Simulation summary

Within DFT-r2SCAN, Ti6SiC4 [Cmcm] is found to have an electron–phonon coupling constant times mean square phonon energy in r2SCAN of 491 meV² and a logarithmically averaged phonon energy ħω_log of 37.9 meV.